Calculated properties

* RbGdTe$_{4}$ (P4/nbm, no. 125): r2SCAN+rVV10 net magnetic moment 0.00 μB/formula unit
* BaCo$_{3}$Cu$_{2}$ (P6/mmm, no. 191): DFT (PBEsol) (remark: another spin order may be lower) magnetic moment 3.96 μB/formula unit
* TiPt$_{3}$SiGe (P-6m2, no. 187): r2SCAN meta-GGA (remark: another spin order may be lower) total spin moment 0.68 μB/formula unit
* Y$_{3}$MnAl$_{3}$Ge$_{2}$ (P-62m, no. 189): DFT (PBEsol) (remark: other calculations of this phase find no net moment) net moment per formula unit 1.62 μB